Calculated properties

GaSbS [Cmc21] by r2SCAN+rVV10 -> ω_p 5.29 eV, root-mean-square Fermi velocity 13.9 ×10⁵ m/s, resistivity–mean free path product (ρλ) 24.9 ×10⁻¹⁶ Ω m², largest principal plasma frequency 6.52 eV, resistivity × MFP along the best axis 15.7 ×10⁻¹⁶ Ω m²